Calculated properties

Task: estimate the hybrid DFT (HSE06) result for the (10-12) CdZnSeS surface in #156 (terminated by half a plane of Cd over Se, from the bulk band edges).
Answer: conduction band minimum below the vacuum level 4.0 eV

Q: What does HISS give for the (0 0 1) Cs2PaF7 surface in #15 (13.9 Å thick layer)?
A: The conduction band minimum below the vacuum level is 2.7 eV.

Q: What does DFT (r2SCAN) give for the (01-12) delafossite copper tantalum nitride surface in #166 (terminated by N over CuTa, from the bulk band edges)?
A: The conduction band minimum below the vacuum level is 4.3 eV.

Task: estimate the DFT (r2SCAN) result for a sheet of MgCl2 (+1% biaxial strain in its plane).
Answer: conduction band minimum below the vacuum level 1.7 eV

Q: What does DFT (r2SCAN) give for the (110) surface of MgH4C4O6 in C2/c (ending in H over O, from the bulk band edges)?
A: The conduction band minimum below the vacuum level is 2.6 eV.

Task: estimate the DFT (r2SCAN) result for the (10-14) surface of Sr2NBr in R-3m (ending in Sr over NBr, from the bulk band edges).
Answer: conduction band minimum below the vacuum level 1.0 eV

Task: estimate the SCAN+rVV10 result for the (0 1 0) RaAg2SnS4 surface in #23 (7.2 Å thick layer).
Answer: conduction band minimum below the vacuum level 4.0 eV

Q: What does hybrid DFT (HSE06) give for the (1 0 0) MgAs2 surface in #98 (terminated by As over 2 Mg, from the bulk band edges)?
A: The conduction band minimum below the vacuum level is 4.4 eV.

Q: What does r2SCAN+rVV10 give for the (0 0 1) Ge3SeS2 surface in #11 (terminated by S over Ge, from the bulk band edges)?
A: The conduction band minimum below the vacuum level is 4.5 eV.

Task: estimate the hybrid DFT (HSE06) result for the (11-20) Mg2InSbO6 surface in #146 (terminated by O over O, O and Mg2InSb, from the bulk band edges).
Answer: conduction band minimum below the vacuum level 4.7 eV

Task: estimate the hybrid DFT (HSE06) result for the (0 0 1) C14H12CdN8S2 surface in #2 (terminated by H over N, from the bulk band edges).
Answer: conduction band minimum below the vacuum level 3.4 eV

Task: estimate the hybrid DFT (HSE06) result for the (1 0 1) copper aluminum ditelluride surface in #122 (terminated by Te over Al, from the bulk band edges).
Answer: conduction band minimum below the vacuum level 3.1 eV

Q: What does DFT (r2SCAN) give for the (1 1 0) Cs2PtH6 surface in #225 (terminated by 2 H over Cs2PtH2, from the bulk band edges)?
A: The conduction band minimum below the vacuum level is 1.5 eV.

Task: estimate the hybrid DFT (HSE06) result for the (1 0 -1) monoclinic Nb12WO33 surface (terminated by O over half a plane of Nb, half a plane of O, O (out of 3 O), half a plane of Nb, 2 O (out of 3 O), half a plane of O, half a plane of Nb and O, from the bulk band edges).
Answer: conduction band minimum below the vacuum level 3.9 eV

Q: What does hybrid DFT (HSE06) give for the (1 0 0) Ba3MoO6 surface in #12 (terminated by O over Ba, from the bulk band edges)?
A: The conduction band minimum below the vacuum level is 1.3 eV.

Q: What does hybrid DFT (HSE06) give for the (0 0 1) uranyl selenite surface in #11 (terminated by Se over 2 O, from the bulk band edges)?
A: The conduction band minimum below the vacuum level is 3.9 eV.